Computed values

crystal  space group  case  theory  remark  result
lead protactinium bromide (Pb2PaBr8)  C2/m, monoclinic  -  r2SCAN+rVV10  -  mean Bader basin volume V_Bader of Pb 25.8 Å³; mean Bader basin volume V_Bader of Pa 20.9 Å³; mean Bader basin volume V_Bader of Br 38.6 Å³
Sr2CuO2Br  R-3m, rhombohedral  at a temperature of 600 K  r²SCAN  -  frequency at which the normalised accumulated lattice thermal conductivity reaches 50% 59 cm-1; frequency at which the normalised accumulated lattice thermal conductivity reaches 90% 118 cm-1
Li2Mn3AlO8  C2/m  -  r2SCAN+U  -  V/N 9.7 Å^3/atom
Ag2CdSiTe2Se2  Fmm2, orthorhombic  at a temperature of 300 K  r2SCAN+rVV10  -  phonon thermal conductivity 0.47 W/mK; isotopically pure lattice thermal conductivity 0.48 W/mK; lattice thermal conductivity κL for 100 nm grains 0.42 W/mK; thermal diffusivity α (lattice only) 0.34 mm²/s; heat capacity at constant volume (Cv) 1.40 MJ/(m³ K); anharmonic phonon line width in % of frequency (heat-capacity-weighted average) 7.5
Cs3Rb3ZnCoO5  Cm, monoclinic  -  r2SCAN+U  -  site-resolved magnetic moment (Co) 2.35 μB
lanthanum rhodium carbide (LaRh3C)  Pm-3m, cubic  -  r²SCAN  -  ε2 at 3 eV excluding the intraband (Drude) term 16; ε2 at 5 eV excluding the intraband (Drude) term 13
intermetallic Gd5Rh3  P63/mcm, hexagonal  -  r²SCAN  -  ρ × λ (worst axis) 39.8 ×10⁻¹⁶ Ω m²; transport spin polarization 6 %
F-43m BN(100)/Fd-3m CoAl2O4(100)  -  -  r2SCAN+rVV10 with HSE06 band edges  -  valence band offset of BN with respect to CoAl2O4 0.47 eV; conduction band offset of BN with respect to CoAl2O4 1.17 eV
barium silver gold antimonide (Ba2AgAuSb2)  Pc, monoclinic  +1% axial strain in the [100] direction  HISS  -  calculated band-gap energy 0.53 eV
nickel gold nitride (Ni3AuN)  Pm-3m, cubic  -  r²SCAN  -  CIELAB lightness 68; b* value 1; colour coordinate C* (CIELAB) 2
intermetallic LaAg6In6  Immm, orthorhombic  -  r²SCAN  -  elastic tensor component C44 30.6 GPa; elastic tensor component C55 41.0 GPa; elastic tensor component C66 36.8 GPa
intermetallic Ti2CuAg3  P-6m2, hexagonal  +0.75% (11-20) biaxial strain  SevenNet-l3i5 (machine-learned potential)  -  min. optical phonon freq. at Γ (imag. as negative) -45.44 cm-1
P6/mmm YB2(11-20)/P21/c La2Si2O7(011) junction  -  -  r2SCAN+rVV10  this method failed a lab check: work of separation  work of separation (WoS) 1.68 J/m^2
intermetallic Ti13Ni2  P-1, triclinic  -  r²SCAN  -  titanium 3d density of states at the Fermi energy per eV per titanium atom 0.95; nickel 3d density of states at the Fermi energy per eV per nickel atom 0.43
sodium radium ruthenium oxide (NaRa3RuO6)  R-3c, rhombohedral  -  r²SCAN  -  absolute local spin moment on Ru including SOC 1.59 μB
chalcopyrite magnesium germanium phosphide  -  germanium-on-phosphorus antisite (Ge_{P})  DD-RSH-CAM  -  E(+1/0) - E_VBM 0.49 eV; E_CBM - E(+1/0) 1.74 eV; E(0/-1) - E_VBM 1.14 eV; E_CBM - E(0/-1) 1.08 eV
copper palladium fluoride (Cu2PdF6)  C2/c, monoclinic  -  r2SCAN+U  -  EFG Vzz (Cu) -19.3 ×10²¹ V/m²; EFG asymmetry parameter η at the Cu site 0.33; size of the Cu NMR quadrupolar coupling CQ 103 MHz; maximum copper nuclear quadrupole resonance (NQR) frequency 52.2 MHz
NaBC4N4  Fd-3m  -  r²SCAN  -  electron effective mass for density of states calculations 7.6 mₑ; NC (300 K) 5.3e+20 cm^-3; energy of the next conduction band above the lowest one 0.00 eV; hole effective mass 30 mₑ; valence band DOS mass 44 mₑ; valence band effective density of states Nv at 300 K 7.2e+21 cm^-3
Zn6GaAl12  R-3  -  r²SCAN  -  ρ × λ (worst axis) 7.69 ×10⁻¹⁶ Ω m²
ditantalum silicide  I4/mcm, tetragonal  lutetium-on-tantalum substitution (Lu_{Ta}), on 1 of 16 sublattice sites  AM05  -  DOS near EF (about ±0.4 eV) 0.587 states/eV per atom
strontium thioaluminate  I422, tetragonal  -  r²SCAN  -  hole effective mass in the ab plane 1.2 mₑ; hole eff. mass (c direction) 2.1 mₑ
Ba2InO3Br  P4/nmm, tetragonal  -  PBEsol  -  formation energy per atom -2.35 eV atom⁻¹
LaNiZn  P-62m  -  r²SCAN  -  superconducting gap parameter Δ 0.89 meV; relative width of the superconducting gap distribution 23 %; superconducting London penetration depth 75 nm; superconducting coherence length 44 nm; electronic specific heat coefficient γ including electron-phonon enhancement 11 mJ/(K² mol of formula units); spin-summed Fermi-level DOS 0.78 per eV per atom
Y4GaGe3  Pmm2  -  r²SCAN  -  mean Bader basin volume V_Bader of Y 17.3 Å³; mean Bader basin volume V_Bader of Ga 27.4 Å³; mean Bader basin volume V_Bader of Ge 29.1 Å³
Zr2Pd2CuAuIn2  P-4m2, tetragonal  -  r²SCAN  -  V/N 17.9 Å^3/atom
potassium platinum selenide (K2PtSe2)  Immm, orthorhombic  at a temperature of 300 K  r2SCAN+rVV10  -  single-grain lattice thermal conductivity κl (a axis, 100 nm grain) 4.5 W/mK; κL along b in a single 100 nm grain 1.1 W/mK; lattice contribution to the thermal conductivity along c within one grain of size 100 nm 1.1 W/mK
SrVH2O  I4/mcm, tetragonal  -  r²SCAN  -  magnetic moment 0.00 Bohr magnetons per atom
barium silver gold arsenide (Ba2AgAuAs2)  P-6m2, hexagonal  -  r2SCAN+rVV10  -  EFG Vzz (Ba) -2.43 ×10²¹ V/m²; EFG asymmetry parameter η at the Ba site 0.00; size of the Ba NMR quadrupolar coupling CQ 13.8 MHz; maximum barium nuclear quadrupole resonance (NQR) frequency 6.92 MHz; EFG Vzz (Ag) 22.2 ×10²¹ V/m²; EFG asymmetry parameter η at the Ag site 0.00
Cd3SbBr3  Pm, monoclinic  mercury-on-cadmium substitution (Hg_{Cd}) (site 1 of 3), on 1 of 12 sublattice sites  TM  doubtful: it includes the strain energy of another functional's geometry  ΔE_sub 0.31 eV
beta-Si3N4  P63/m  vacancy of Si next to interstitial O  r²SCAN  the host may rearrange around v_Si–O_i(-6); v_Si–O_i(-6) may not be converged; v_Si–O_i can rearrange into a lower defect; v_Si(-4) may not be converged; v_Si can rearrange into a lower defect; the host may rearrange around O_i(-2)  pairing energy (Vac_{Si} (q = -4) + O_{i} (q = -2) -> (Vac_{Si}-O_{i}) (q = -6), isolated defects minus complex) -1.86 eV
CaGe2Te3  Immm, orthorhombic  -  HSE06  -  calculated lowest direct band-gap energy E_dir 1.146 eV
lutetium zirconium oxide (Lu4Zr3O12)  P-1, triclinic  -  r2SCAN, Reuss's bound at 300 K  -  bulk modulus in the Reuss approximation at T = 300 K from the r2SCAN meta-GGA 169.7 GPa